## PbCuNb6 [Pm-3]
rVV10 results
unit-cell volume: 147.9 Å³
number of atoms in the cell: 8

## V2S [P4/nmm]
rVV10 results
unit-cell volume: 88.50 Å³
number of atoms in the cell: 6

## barium aluminum niobate [Fm-3m]
r²SCAN+rVV10 results
unit-cell volume: 502.9 Å³
number of atoms in the cell: 40

## Ga6N3PAs2 [P31m]
DFT (r2SCAN) results
unit-cell volume: 195.7 Å³
number of formula units Z: 1

## PtCr2In6O8 [R-3m]
PBE+U results
unit-cell volume (hexagonal axes, Z = 3): 803.2 Å³

## Ga2S2Te [I41md]
DFT (r2SCAN) results
unit-cell volume: 519.6 Å³
number of formula units Z: 4

## ScRbPH [P6_3mc]
DFT-PBEsol results
unit-cell volume: 202.5 Å³
number of atoms in the cell: 8

## CaLuSe2 [R-3m]
SevenNet-l3i5 (machine-learned potential) results
unit-cell volume (hexagonal axes, Z = 3): 289.5 Å³

## AlB2-type tantalum diboride [P6/mmm]
PET-MAD-S 1.6 (machine-learned potential) results
unit-cell volume (3 atoms): 27.36 Å³

## AgSbSe [P2_1/c]
DFT (r2SCAN) results
unit-cell volume (12 atoms): 305.8 Å³
volume per atom: 25.48 Å³

## Cu3V [P6_3/mmc]
DFT (r2SCAN) results
unit-cell volume (Z = 2): 99.87 Å³

## VHfO4 [C2/m]
MACE-MPA-0 (machine-learned potential) results
unit-cell volume (24 atoms): 322.2 Å³

## Al4ZrGeS10 [Amm2]
DFT (r2SCAN) results
unit-cell volume: 662.0 Å³
number of formula units Z: 2

## Lu2ZrSe4 [Cmmm]
r²SCAN+rVV10 results
unit-cell volume (Z = 2): 334.7 Å³

## CuK4O4 [I4/m]
DFT (r2SCAN) results
unit-cell volume: 319.7 Å³
number of formula units Z: 2
volume per atom: 17.76 Å³

## ordered Rb0.5K0.5Mg3CdP3 [Fmm2]
DFT (LDA) results
unit-cell volume (64 atoms): 1450 Å³